First-principles data

cubic CaLaAuIn in F-43m, #216 was studied in SOGGA, where its unit cell volume equals 418.8 Å³ and its number of atoms in the cell equals 16. Within PBE, Co2Cu3Al5 in P4/mmm is found to have a cell volume V (Z = 1) of 126.7 Å³ and a volume per atom of 12.67 Å³. tetragonal ordered ThNBr0.5Cl0.5 in P4mm, #99 was studied in PBEsol, where its volume of the conventional unit cell (6 atoms) equals 118.1 Å³. orthorhombic La9Y2Fe4In9 in Cmmm, #65 was studied in PBE, where its volume of the conventional unit cell (48 atoms) equals 1290 Å³ and its volume per atom equals 26.87 Å³. tetragonal ordered CuAl0.5Ga0.5S2 in I-4, #82 was studied in PBEsol, where its volume of the unit cell equals 290.9 Å³ and its number of atoms in the cell equals 16. Within HSE06+D3(BJ), Sr2H4SeS3 in Cm is found to have a unit cell volume (Z = 2) of 427.5 Å³. triclinic ordered In0.5Ga1.5O3 in P-1, #2 was studied in r2SCAN, where its unit-cell volume (20 atoms) equals 227.4 Å³. orthorhombic Y2ScInN4 in Cmme, #67 was studied in PBE, where its volume of the conventional unit cell equals 434.6 Å³ and its number of formula units Z equals 4. orthorhombic AlInN2 in Pmma, #51 was studied in rev-vdW-DF2, where its unit cell volume equals 135.6 Å³ and its number of formula units Z equals 2. Within PBEsol, monoclinic Sr2YAgSe4 in P2/m, #10 is found to have a conventional cell volume (Z = 1) of 209.7 Å³ and a volume per atom of 26.22 Å³. Within r2SCAN, monoclinic Rb3Ba2RuO6 in C2/m, #12 is found to have a unit-cell volume (24 atoms) of 447.4 Å³ and a volume per atom of 18.64 Å³. Within B3LYP, orthorhombic Zn3Se2Te in Imm2, #44 is found to have a volume of the unit cell (12 atoms) of 313.8 Å³. Within r²SCAN+D3, CaSc2TiS6 in C2/m is found to have a unit-cell volume of 441.8 Å³ and a number of formula units Z of 2. monoclinic Rb2TbErTe4 in P2/m, #10 was studied in r²SCAN+rVV10, where its cell volume V (8 atoms) equals 291.7 Å³. Within r²SCAN+rVV10, rhombohedral NaSnP in R3m, #160 is found to have a unit cell volume (hexagonal axes, Z = 3) of 230.5 Å³. MgAl2O4 spinel was studied in r²SCAN, at 300 K with vibrations, where its cell volume (Z = 8) equals 534.2 Å³.